MnCoNiAs in P4/nmm by PBE -> density ρ 8.28 g/cm3, formation energy with respect to competing phases 140 meV/atom, E$_{coh}$ 4.24 eV per atom, density of states at the Fermi energy 0.51 per eV per atom
LaZn$_{4}$Ga in P$\bar{6}$m2 by PBEsol -> density ρ 7.33 g/cm3, density of states at the Fermi energy 0.40 per eV per atom
spodumene (LiAlSi$_{2}$O$_{6}$) by PBE -> density ρ 3.07 g/cm3, formation energy with respect to competing phases 35 meV/atom, E$_{coh}$ 6.05 eV per atom; vs experiment: density 3.18 g/cm³ (spodumene, single crystal)
KPaO3 in Pm-3m by r2SCAN -> density ρ 6.39 g/cm3, E$_{coh}$ 6.52 eV per atom
Li$_{3}$Zn$_{2}$OsO$_{6}$ in C2/m by r2SCAN -> density ρ 6.44 g/cm3, E$_{coh}$ 4.44 eV per atom
Ra$_{3}$BiMn$_{3}$N$_{3}$ in Fmmm by r2SCAN -> density ρ 8.05 g/cm3, formation energy with respect to competing phases 155 meV/atom, E$_{coh}$ 3.64 eV per atom
Cd$_{2}$SnSe$_{4}$ in P$\bar{4}$2m by r2SCAN+rVV10 -> density ρ 5.44 g/cm3, formation energy with respect to competing phases 27 meV/atom, E$_{coh}$ 3.00 eV per atom
LiMnO$_{2}$ in I$\bar{4}$2d by r2SCAN+U -> density ρ 3.88 g/cm3, formation energy with respect to competing phases 225 meV/atom; vs experiment: LiMnO2 (orthorhombic, Pmmn): density 4.2 g/cm³
Sr3Sc2O5Br2 in I4/mmm by r2SCAN+rVV10 -> density ρ 4.71 g/cm3, formation energy with respect to competing phases 1 meV/atom, E$_{coh}$ 5.93 eV per atom
MnTcO3 in R-3 by r2SCAN+U -> density ρ 5.98 g/cm3, formation energy with respect to competing phases 50 meV/atom
Co$_{2}$Si$_{3}$ in P$\bar{3}$m1 by r2SCAN -> density ρ 5.81 g/cm3, formation energy with respect to competing phases 60 meV/atom, E$_{coh}$ 5.06 eV per atom, density of states at the Fermi energy 0.32 per eV per atom
NiRuO2(OH)2 in Fdd2 by r2SCAN+U -> density ρ 5.69 g/cm3, formation energy with respect to competing phases 9 meV/atom
NbWCl$_{6}$ in C2 by r2SCAN+U+rVV10 -> density ρ 4.38 g/cm3, formation energy with respect to competing phases 65 meV/atom
CrCo$_{5}$Ge$_{2}$ in P4/mmm by PBE -> density ρ 8.76 g/cm3, formation energy with respect to competing phases 36 meV/atom, E$_{coh}$ 4.66 eV per atom, density of states at the Fermi energy 1.05 per eV per atom
Ag$_{2}$HgGeF$_{8}$ in P2/m by r2SCAN+D4 -> density ρ 5.88 g/cm3, formation energy with respect to competing phases 26 meV/atom
KMn$_{3}$CuP$_{3}$ in Pmmn by r2SCAN -> density ρ 3.99 g/cm3, formation energy with respect to competing phases 95 meV/atom, E$_{coh}$ 3.54 eV per atom, density of states at the Fermi energy 0.26 per eV per atom